First-principles data

Within r2SCAN, LaScO₃ (space group No. 194) is found to have a mean net atomic charge of La from Bader analysis of 2.14 e, a mean net atomic charge of Sc from Bader analysis of 2.08 e and a mean net atomic charge of O from Bader analysis of -1.40 e. Within r2SCAN, LaRh(BO₃)₂ (space group No. 148) is found to have a mean net atomic charge of La from Bader analysis of 2.29 e, a mean net atomic charge of Rh from Bader analysis of 1.48 e, a mean net atomic charge of B from Bader analysis of 2.41 e and a mean net atomic charge of O from Bader analysis of -1.43 e. Within r2SCAN, Zr2ZnIn (space group P4/mmm) is found to have a mean net atomic charge of Zr from Bader analysis of 0.95 e, a mean net atomic charge of Zn from Bader analysis of -1.06 e and a mean net atomic charge of In from Bader analysis of -0.85 e. Within r2SCAN, RbCrOsO₆ (space group No. 149) is found to have a mean net atomic charge of Rb from Bader analysis of 0.92 e, a mean net atomic charge of Cr from Bader analysis of 1.98 e, a mean net atomic charge of Os from Bader analysis of 2.82 e and a mean net atomic charge of O from Bader analysis of -0.95 e. Within r2SCAN+U, BaDyCo₄O₇ (space group No. 36) is found to have a mean net atomic charge of Ba from Bader analysis of 1.60 e, a mean net atomic charge of Dy from Bader analysis of 2.21 e, a mean net atomic charge of Co from Bader analysis of 1.36 e and a mean net atomic charge of O from Bader analysis of -1.32 e. Within r2SCAN+rVV10, NbIBrCl₂ (space group No. 71) is found to have a mean net atomic charge of Nb from Bader analysis of 1.87 e, a mean net atomic charge of I from Bader analysis of -0.27 e, a mean net atomic charge of Br from Bader analysis of -0.52 e and a mean net atomic charge of Cl from Bader analysis of -0.54 e. Cs₃LaDy₂Se₆ (space group No. 12) was studied in r2SCAN+rVV10, where its mean net atomic charge of Cs from Bader analysis equals 0.77 e, its mean net atomic charge of La from Bader analysis equals 1.86 e, its mean net atomic charge of Dy from Bader analysis equals 1.90 e and its mean net atomic charge of Se from Bader analysis equals -1.33 e. LaPdSn (space group P-62m) was studied in r2SCAN, where its mean net atomic charge of La from Bader analysis equals 1.45 e, its mean net atomic charge of Pd from Bader analysis equals -1.11 e and its mean net atomic charge of Sn from Bader analysis equals -0.34 e. Within r2SCAN, BaCaZn₂In₂ (space group No. 164) is found to have a mean net atomic charge of Ba from Bader analysis of 1.24 e, a mean net atomic charge of Ca from Bader analysis of 1.33 e, a mean net atomic charge of Zn from Bader analysis of -0.55 e and a mean net atomic charge of In from Bader analysis of -0.74 e. Within r2SCAN, SrMg₃Ga₂ (space group No. 71) is found to have a mean net atomic charge of Sr from Bader analysis of 1.27 e, a mean net atomic charge of Mg from Bader analysis of 1.29 e and a mean net atomic charge of Ga from Bader analysis of -2.57 e. Within r2SCAN, Sc2CuZn (space group P4/mmm) is found to have a mean net atomic charge of Sc from Bader analysis of 1.48 e, a mean net atomic charge of Cu from Bader analysis of -1.58 e and a mean net atomic charge of Zn from Bader analysis of -1.38 e. Within r2SCAN, LaIrZn₂ (space group No. 63) is found to have a mean net atomic charge of La from Bader analysis of 1.45 e, a mean net atomic charge of Ir from Bader analysis of -1.43 e and a mean net atomic charge of Zn from Bader analysis of -0.01 e. Within r2SCAN, Ru₄RhPt (space group No. 12) is found to have a mean net atomic charge of Ru from Bader analysis of 0.16 e, a mean net atomic charge of Rh from Bader analysis of -0.12 e and a mean net atomic charge of Pt from Bader analysis of -0.50 e. Within r2SCAN, Ba₂NiRhIn₆ (space group No. 166) is found to have a mean net atomic charge of Ba from Bader analysis of 1.15 e, a mean net atomic charge of Ni from Bader analysis of -0.59 e, a mean net atomic charge of Rh from Bader analysis of -0.99 e and a mean net atomic charge of In from Bader analysis of -0.12 e. C15 ZrCo2 (space group Fd-3m) was studied in r2SCAN, where its mean net atomic charge of Zr from Bader analysis equals 1.41 e and its mean net atomic charge of Co from Bader analysis equals -0.70 e. NaLiHfBr₆ (space group No. 163) was studied in r2SCAN+rVV10, where its mean net atomic charge of Na from Bader analysis equals 0.88 e, its mean net atomic charge of Li from Bader analysis equals 0.91 e, its mean net atomic charge of Hf from Bader analysis equals 2.34 e and its mean net atomic charge of Br from Bader analysis equals -0.69 e.